Formula, Symmetry, Method, Result
Ni12Sn3Te, #123, DFT (r2SCAN), number of electrons in occupied 3d states per Ni atom 8.9; occupied Ni 3d band center relative to the Fermi level -1.90 eV; number of electrons in occupied 5s states per Sn atom 1.5; occupied Sn 5s band center relative to the Fermi level -8.70 eV; number of electrons in occupied 5p states per Sn atom 2.9; occupied Sn 5p band center relative to the Fermi level -4.67 eV
Sr3Cu6P5, #59, DFT (r2SCAN), number of electrons in occupied 3d states per Cu atom 9.7; occupied Cu 3d band center relative to the Fermi level -3.21 eV; number of electrons in occupied 3p states per P atom 4.4; occupied P 3p band center relative to the Fermi level -3.24 eV
silver tetrafluoroaurate, #15, r²SCAN+rVV10, energy above the ground-state hull 42 meV per atom; cohesive energy (E_coh) 3.01 eV atom⁻¹; calculated density 7.79 g/cm^3; formation energy with SOC -1.267 eV atom⁻¹
Mn3Ni24AlGe4, #221, DFT (r2SCAN), ΔHf -0.2 eV atom⁻¹